{"formula": "YBiCu2S4", "sg": "P3m1", "xc": "r2SCAN meta-GGA", "formation energy per atom [eV/atom]": -0.96}
{"formula": "Cr₅O₈", "sg": "P1̄, No. 2", "xc": "r2SCAN meta-GGA", "formation energy per atom [eV/atom]": -2.36}
{"formula": "YbThNi₂Sn", "sg": "Imm2, No. 44", "xc": "r2SCAN meta-GGA", "formation energy per atom [eV/atom]": -0.52}
{"formula": "PtCu", "sg": "P6̄m2, No. 187", "xc": "PBEsol+SOC", "formation energy per atom [eV/atom]": -0.12}
{"formula": "Zr₂TlC", "sg": "P6₃/mmc, No. 194", "xc": "r2SCAN meta-GGA", "formation energy per atom [eV/atom]": -0.75}
{"formula": "ScH2Cl", "sg": "P6/mmm", "xc": "PET-OMat-S (machine-learned potential)", "formation energy per atom [eV/atom]": -1.03}
{"formula": "LaYI₃Cl₃", "sg": "P6̄, No. 174", "xc": "r²SCANh", "formation energy per atom [eV/atom]": -2.18}
{"formula": "KGaH₄", "sg": "I4₁/amd, No. 141", "xc": "r²SCAN+rVV10", "formation energy per atom [eV/atom]": -0.25}
{"formula": "Li₂Mn₂O₅", "sg": "P1̄, No. 2", "xc": "r2SCAN meta-GGA", "formation energy per atom [eV/atom]": -2.13}
{"formula": "Cs₂TaSbO₆", "sg": "P2₁/m, No. 11", "xc": "r2SCAN meta-GGA", "formation energy per atom [eV/atom]": -2.23}
{"formula": "KGaF₃", "sg": "R3̄m, No. 166", "xc": "r²SCAN+rVV10", "formation energy per atom [eV/atom]": -2.75}
{"formula": "Sr₂Co₁₇", "sg": "R3̄m, No. 166", "xc": "DFT (PBE)", "formation energy per atom [eV/atom]": 0.11}